According to DFT (r2SCAN), orthorhombic Cu3NiO4 (Fmmm) has a unit cell volume of 335.2 Å³, a number of atoms in the cell of 32 and a volume per atom of 10.47 Å³.

At the DFT (r2SCAN) level, Ta3Nb3C4 (P3m1) shows a unit cell volume of 133.4 Å³ and a number of atoms in the cell of 10.

According to hybrid DFT (HSE06), tetragonal ZnSiN2 (P-4m2) has a unit cell volume of 40.76 Å³, a number of atoms in the cell of 4 and a volume per atom of 10.19 Å³.

According to DFT (r2SCAN), hexagonal LiAg2Sn (P6_3/mmc) has a unit cell volume of 151.6 Å³, a number of atoms in the cell of 8 and a volume per atom of 18.95 Å³.

According to DFT (r2SCAN), Ba3AsAt3 (P21/m) has a unit cell volume of 689.6 Å³, a number of formula units Z of 2 and a volume per atom of 49.26 Å³.

At the DFT (PBE) level, cubic TlPbI3 (Pm-3m) shows a unit cell volume of 255.6 Å³, a number of formula units Z of 1 and a volume per atom of 51.11 Å³.

According to DFT (LDA), triclinic PdPtSe2S2 (P-1) (remark: doubtful: it relaxed to a cell whose proportions differ from the given one's by over 8%) has a unit cell volume (Z = 2) of 230.7 Å³.

According to PBE0, orthorhombic Sr23HgZr4O32 (Amm2) has a unit cell volume of 2086 Å³ and a number of formula units Z of 2.